First-principles data

Compound; Theory; Valence offset (film less substrate) [eV]; Conduction offset (film less substrate) [eV]
rhombohedral antimony telluride (0001)/monoclinic arsenic trisulfide (010) heterointerface; r2SCAN+rVV10 with HSE06 band edges; 1.32; -1.17
rhombohedral La2GeI2 (0001)/orthorhombic scandium(III) sulfide (001) heterointerface; r2SCAN+rVV10 with HSE06 band edges; 0.601; -0.695
orthorhombic zinc silicon nitride (010)/wurtzite-derived Zn2PN3 (100) heterointerface; r2SCAN+rVV10 with HSE06 band edges; 0.139; 0.807
cubic gallium arsenide (100)/cubic calcium sulfide (100) heterointerface; r2SCAN+rVV10 with HSE06 band edges; 1.98; -0.114